Calculated properties

1. BiCuW2O8 in P-1, (010) surface, ending in half a plane of BiCu over O, from the bulk band edges: DFT-r2SCAN surface electron affinity χ 2.47 eV
2. CrAgBaSe3 in P2_1/m, #11, T = 300 K: DFT-r2SCAN median phonon mean free path for heat conduction 30 nm, median group velocity of heat-carrying phonons 2.0 km s⁻¹, median heat-carrier lifetime 14 ps
3. ZnSrSb2(100) in Pnma, #62, top layer a half-occupied layer of Sr, then Sb and, on the other side, top layer a half-occupied layer of Sr, then 2 Sb: r2SCAN+rVV10 average surface energy 0.86 J m⁻², average tensile surface stress (τ11 + τ22)/2 -0.2 N/m
4. a-Hf0.71Y0.19Si0.1O1.905: r2SCAN+rVV10 (remark: a learned potential made the glass) minimum thermal conductivity at room temperature (Cahill-Pohl model) 0.92 W/m·K, high-temperature k_min from the Cahill model 1.0 W/m·K, longitudinal sound velocity 4.76 km s⁻¹, transverse elastic wave velocity 2.56 km s⁻¹